Calculated properties

crystal, space group, functional, remark, result
Ni3O4 spinel, -, PET-OMat-S (machine-learned potential), -, cell volume 574.0 Å³; number of formula units Z 8
Zr2TiAl, "Fm-3m, no. 225", LDA, doubtful, cell volume (16 atoms) 297.1 Å³
MgPd5Te, P4/mmm, optB86b-vdW, -, unit cell volume 118.8 Å³; number of atoms in the cell 7; volume per atom 16.97 Å³
trigonal barium disilicide, "P-3m1, no. 164", r²SCAN, -, volume of the unit cell 76.56 Å³; number of atoms in the cell 3; volume per atom 25.52 Å³
NiCu2Al, P4/mmm, LDA, -, unit cell volume 44.80 Å³; number of atoms in the cell 4
Ba4O(O2)3, "P4mm, no. 99", PBE0, -, conventional cell volume (Z = 1) 196.1 Å³
CdSe, P42/mnm, PET-MAD-S 1.6 (machine-learned potential), -, unit-cell volume 242.6 Å³; number of formula units Z 4
BiMgSe2I, C2/m, r²SCAN, -, conventional cell volume (Z = 4) 574.8 Å³
Rb2ReI4Br2, "C2/m, no. 12", r²SCAN+rVV10, -, cell volume V 662.8 Å³; number of formula units Z 2
Y2Sc6Zr, P-62m, r²SCAN, -, conventional cell volume 236.5 Å³; number of atoms in the cell 9
Ge2Sb2O, "Cmc21, no. 36", r²SCAN+D3(BJ), -, unit cell volume (20 atoms) 490.5 Å³; volume per atom 24.52 Å³
Ca4Sc6O13, "I-43m, no. 217", r²SCAN, -, conventional cell volume (46 atoms) 824.4 Å³
ditungsten boride (W2B), "I4/mcm, no. 140", r²SCAN, -, unit cell volume 147.1 Å³; number of atoms in the cell 12; volume per atom 12.26 Å³
MgZr3As, "Pm-3m, no. 221", vdW-DF-cx, -, unit-cell volume (Z = 1) 126.0 Å³
Y3Al2InN6, "C2/m, no. 12", r²SCAN, -, unit cell volume 301.9 Å³; number of formula units Z 2
Ag12Cu4SbBr15, "Fmm2, no. 42", r²SCAN, -, volume of the unit cell (128 atoms) 3635 Å³
LaSbSe, "P4/nmm, no. 129", PBE, -, unit cell volume (6 atoms) 170.1 Å³
Nb2TaTiSi2, Immm, PET-OMat-S (machine-learned potential), -, conventional cell volume 196.0 Å³; number of atoms in the cell 12
CrSn, "R3, no. 146", r²SCAN, -, unit-cell volume (hexagonal axes) 473.3 Å³; number of formula units Z 12; volume per atom 19.72 Å³
Mo7Rh3, P3m1, PET-OMat-S (machine-learned potential), -, unit cell volume 153.8 Å³; number of formula units Z 1; volume per atom 15.38 Å³
TaMo2Pt, P42/mmc, r²SCAN, -, unit cell volume 128.5 Å³; number of atoms in the cell 8
Cu2ZnSnSe2S2, Fmm2, r²SCAN, -, cell volume 684.8 Å³; number of formula units Z 4
TaTiW4, "C2/m, no. 12", r²SCAN, -, volume of the unit cell 195.2 Å³; number of atoms in the cell 12; volume per atom 16.27 Å³
Al2B2P3As, "P3m1, no. 156", BEEF-vdW, -, unit-cell volume (8 atoms) 133.7 Å³